Calculated properties

r²SCAN and r²SCAN+rVV10 run on silver magnesium aluminum telluride AgMg2AlTe4 (I-42m) (remark: signs depend on the cell's orientation) finished: Pockels coefficient (r63) = 2.28 pm/V, Pockels coefficient (r41) = 2.24 pm/V
r2SCAN meta-GGA run on bismuth gallium oxide BiGaO3 (R3c) (remark: signs depend on the cell's orientation) finished: Pockels coefficient (r51) = 9.62 pm/V, Pockels coefficient (r33) = 9.23 pm/V, Pockels coefficient (r13) = 9.05 pm/V, Pockels coefficient (r22) = 3.39 pm/V
r²SCAN and r²SCAN+rVV10 run on sodium strontium gallium phosphide Na3Sr3GaP4 (P63mc) (remark: signs depend on the cell's orientation) finished: Pockels coefficient (r33) = -2.47 pm/V, Pockels coefficient (r13) = 1.93 pm/V, Pockels coefficient (r51) = 1.68 pm/V